{"compound": "Cs2CdSnBr6", "space_group": "Fm-3m", "method": "PBEsol+D3", "unit cell volume (Z = 4) [Å³]": 1395}
{"compound": "NbWS₄", "space_group": "Cm, monoclinic", "method": "rev-vdW-DF2", "unit cell volume [Å³]": 220.7, "number of formula units Z": 2, "volume per atom [Å³]": 18.39}
{"compound": "ClO2F7", "space_group": "C2", "method": "r²SCAN+rVV10", "unit cell volume [Å³]": 274.8, "number of formula units Z": 2, "volume per atom [Å³]": 13.74}
{"compound": "Y4SbO4Cl", "space_group": "P2/m", "method": "PBE", "unit cell volume (10 atoms) [Å³]": 184.7}
{"compound": "PbNb₂O₆", "space_group": "C2/m, monoclinic", "method": "MACE-MPA-0 (machine-learned potential)", "unit cell volume (Z = 2) [Å³]": 280.1}
{"compound": "LiSbBr4", "space_group": "P2/m", "method": "HSE06+D3", "unit cell volume [Å³]": 167.0, "number of formula units Z": 1}
{"compound": "CuInSnSe₄", "space_group": "I-4, tetragonal", "method": "r²SCAN+rVV10", "unit cell volume [Å³]": 368.6, "number of formula units Z": 2, "volume per atom [Å³]": 26.33}
{"compound": "Sc₄FePd", "space_group": "P4/mmm, tetragonal", "method": "PBEsol", "unit cell volume [Å³]": 114.2, "number of formula units Z": 1}
{"compound": "Ge₃AsO₄F₃", "space_group": "R3, rhombohedral", "method": "r²SCAN+rVV10", "unit cell volume (hexagonal axes) [Å³]": 526.9, "number of atoms in the cell": 33}
{"compound": "LiCuO₂", "space_group": "C2/m, monoclinic", "method": "r²SCAN+U", "unit cell volume [Å³]": 74.08, "number of formula units Z": 2}
{"compound": "K₂NpTaO₆", "space_group": "Fm-3m, cubic", "method": "r²SCAN+U", "unit cell volume (40 atoms) [Å³]": 567.2, "volume per atom [Å³]": 14.18}
{"compound": "Cs₂PoCl₆", "space_group": "Fm-3m, cubic", "method": "rMS-RPBEl", "unit cell volume (36 atoms) [Å³]": 1520}
{"compound": "Al₃Mo₅", "space_group": "Imm2, orthorhombic", "method": "EAM (force field)", "remark": "doubtful: it relaxed to a cell whose proportions differ from the given one's by over 8%", "unit cell volume (16 atoms) [Å³]": 260.6}
{"compound": "LiCo₆P₄", "space_group": "P-6m2, hexagonal", "method": "PBE", "unit cell volume [Å³]": 123.1, "number of formula units Z": 1}
{"compound": "TlScO₂", "space_group": "R-3m, rhombohedral", "method": "r2SCAN", "unit cell volume (hexagonal axes, Z = 3) [Å³]": 175.6}
{"compound": "Sr₂SnPbO₆", "space_group": "P4/mmm, tetragonal", "method": "r2SCAN", "unit cell volume (10 atoms) [Å³]": 142.5, "volume per atom [Å³]": 14.25}